First-principles data

Rb₅H₃Cl₂ [C2/m] was studied in HSE06, where its unit cell volume (20 atoms) equals 627.1 Å³ and its volume per atom equals 31.36 Å³.
Within r2SCAN, Ag₆(PF₆)F₆ [R3̄] is found to have a unit cell volume (hexagonal axes) of 873.8 Å³ and a number of formula units Z of 3.
Within MEAM (force field), fcc copper is found to have a unit cell volume of 47.18 Å³ and a number of atoms in the cell of 4.
MgPd₂Zn [Immm] was studied in HSE06, where its unit cell volume equals 119.0 Å³ and its number of formula units Z equals 2.